{"compound": "Mn4Al3As3TeSe3", "space_group": "Pmn21", "method": "r2SCAN+U", "theoretical least direct gap [eV]": 1.95}
{"compound": "ordered CuBSe0.5S1.5", "space_group": "C2", "system": "V_S, 4c lattice site at (0.25, 0.77, 0.31) in reduced coordinates", "method": "r2SCAN with HSE06 band edges", "remark": "further charges may be stable", "emission width at 300 K (hole capture at charge -1) [eV]": 0.23}
{"compound": "KCe2NbO6", "space_group": "C2/m", "method": "r2SCAN+U shifted to the HSE06 gap", "onset of direct absorption at 1 per μm [eV]": 2.87, "theoretical onset above band gap [eV]": 0.04, "onset of direct absorption at 10 per μm [eV]": 6.20, "direct absorption at 589 nm [per μm]": 0.00, "efficiency of an ideal solar cell 0.5 μm thick by direct absorption [%]": 5.8}
{"compound": "glassy Ta20.9Ti9O70.1", "method": "r2SCAN+rVV10", "remark": "a learned potential made the glass", "density [g/cm³]": 6.697, "Young's modulus [GPa]": 94.292, "mean coordination of the cations": 5.683, "mean bond length [Å]": 1.956, "formation energy [eV/atom]": -3.087}
{"compound": "BaZnGe2O6", "space_group": "R-3", "system": "at the lattice parameters of SrZnGe2O6", "method": "WC", "mean electron mass [electron masses]": 0.37}
{"compound": "ZrNbSnC", "space_group": "P-3m1", "method": "r2SCAN", "electrons per atom (filled shells, Zr 4d)": 3.0, "band centre from the Fermi level (filled shells, Zr 4d) [eV]": -2.88, "electrons per atom (filled shells, Nb 4d)": 4.2, "band centre from the Fermi level (filled shells, Nb 4d) [eV]": -3.11, "electrons per atom (filled shells, Sn 5s)": 1.4, "band centre from the Fermi level (filled shells, Sn 5s) [eV]": -7.79}
{"compound": "PrCu2Si2", "space_group": "I4/mmm", "method": "r2SCAN", "vibrational free energy (50 K) [meV/atom]": 37, "vibrational free energy (100 K) [meV/atom]": 34, "vibrational free energy (200 K) [meV/atom]": 19, "vibrational free energy (298 K) [meV/atom]": -8, "vibrational free energy (600 K) [meV/atom]": -129, "vibrational free energy (1000 K) [meV/atom]": -349}
{"compound": "LiCrGeS3", "space_group": "P21/m", "method": "r2SCAN+SOC", "magnetic anisotropy constant [MJ/m³]": 0.029, "magnetic anisotropy energy [meV per magnetic atom]": 0.019}